According to r2SCAN, HfPdAuIn (F-43m) has an energy above the hull (EAH) of 68 meV per atom, an E_coh per atom of 4.66 eV per atom, a D(EF) of 0.39 per eV per atom, an unrenormalized Sommerfeld coefficient γ0 of 3.64 mJ/(mol K²), a crystal density of 13.55 g/cc and a spin-orbit-corrected formation energy per atom of -0.601 eV per atom.

According to r2SCAN+rVV10, monoclinic Sn4As6P (Cc, no. 9) has an energy above the hull (EAH) of 109 meV per atom, an E_coh per atom of 3.22 eV per atom, a D(EF) of 0.27 per eV per atom, an unrenormalized Sommerfeld coefficient γ0 of 7.0 mJ/(mol K²), a crystal density of 5.50 g/cc and a spin-orbit-corrected formation energy per atom of 0.038 eV per atom.

At the r2SCAN level, orthorhombic Hf3Rh2PdGaAl2 (Amm2, no. 38) shows an energy above the hull (EAH) of 7 meV per atom, an E_coh per atom of 5.77 eV per atom, a D(EF) of 0.45 per eV per atom, an unrenormalized Sommerfeld coefficient γ0 of 9.54 mJ/(mol K²), a crystal density of 10.64 g/cc and a spin-orbit-corrected formation energy per atom of -0.871 eV per atom.

According to r2SCAN, BaLaAg4 (Pmmm) has an energy above the hull (EAH) of 40 meV per atom, an E_coh per atom of 3.16 eV per atom, a D(EF) of 0.79 per eV per atom, an unrenormalized Sommerfeld coefficient γ0 of 11.22 mJ/(mol K²) and a crystal density of 7.28 g/cc.

According to r2SCAN+rVV10, monoclinic GdCI (C2/m, no. 12) has an energy above the hull (EAH) of 0.0 meV per atom, an E_coh per atom of 5.52 eV per atom, a D(EF) of 0.21 per eV per atom, an unrenormalized Sommerfeld coefficient γ0 of 1.50 mJ/(mol K²), a crystal density of 6.52 g/cc and a spin-orbit-corrected formation energy per atom of -1.028 eV per atom.

At the r2SCAN level, tetragonal CaMo2Ge2C (P4/mmm, no. 123) shows an energy above the hull (EAH) of 79 meV per atom, an E_coh per atom of 5.07 eV per atom, a D(EF) of 0.44 per eV per atom, an unrenormalized Sommerfeld coefficient γ0 of 6.18 mJ/(mol K²) and a crystal density of 6.49 g/cc.

At the r2SCAN level, tetragonal Hf2PdZn (P4/mmm, no. 123) shows an energy above the hull (EAH) of 72 meV per atom, an E_coh per atom of 4.98 eV per atom, a D(EF) of 0.77 per eV per atom, an unrenormalized Sommerfeld coefficient γ0 of 7.28 mJ/(mol K²), a crystal density of 12.28 g/cc and a spin-orbit-corrected formation energy per atom of -0.405 eV per atom.

According to r2SCAN, B2 zirconium cobalt (ZrCo) (Pm-3m, no. 221) has an energy above the hull (EAH) of 0.0 meV per atom, an E_coh per atom of 5.53 eV per atom, a D(EF) of 0.52 per eV per atom, an unrenormalized Sommerfeld coefficient γ0 of 2.46 mJ/(mol K²) and a crystal density of 7.54 g/cc. When ZrCo (Pm-3m) is measured, the density is 7.7 g/cm³.